Calculated properties

Crystal & Symmetry & Method & Remark & Result \\
\hline
C4H8CuN2O4 & P2_1/c, No. 14 & PBEsol+SOC & - & total spin moment 1.00 μB per formula unit \\
Ta6TeSe2 & C2/m, No. 12 & r²SCAN+D4 & - & magnetic moment per formula unit 0.00 μB \\
MnPt3O8 & R-3m, No. 166 & GAM & not the ground state & magnetic moment 3.0 μB per formula unit \\
TiRhGa & P63/mmc & r²SCAN & - & net moment per formula unit 0.00 μB \\
EuNi2Ga3 & P6/mmm, No. 191 & r²SCAN & - & total magnetic moment 0.00 μB per formula unit \\
LaOsH6 & R-3m, No. 166 & DFT-LDA & - & magnetic moment 0.00 μB per formula unit \\
MgMoNi2C & P4/mmm, No. 123 & DFT-LDA & another spin order may be lower & magnetic moment 1.14 μB/formula unit \\
HfTiCoIn & P4mm, No. 99 & SOGGA & - & total spin moment 0.38 μB/formula unit \\
brizziite (NaSbO3) & - & r²SCAN & - & magnetic moment 0.00 μB/formula unit \\
RuAgBi2O6 & R3, No. 146 & HSE & other calculations of this phase find no net moment & total spin moment 3.0 μB/formula unit \\
Cs2Zr9Ru12Al5Sb2 & P3m1, No. 156 & r²SCAN & - & net magnetisation 0.00 μB per formula unit \\
NiO & R-3m, No. 166 & r²SCAN & - & magnetic moment per formula unit 0.00 μB \\
SrZn15SeS15 & Pmn2_1, No. 31 & r²SCANh & - & net moment 0.00 μB/formula unit \\
Gd2Ru2Ga & Cmce & PBE+U & another spin order may be lower & magnetic moment 14.2 μB/formula unit \\
MnZnSi2As4 & I-4, No. 82 & r²SCAN & - & net magnetisation 0.00 μB per formula unit \\
K2Ni2(TeO3)3 & R3m, No. 160 & r²SCAN+U & - & magnetic moment per formula unit 0.00 μB \\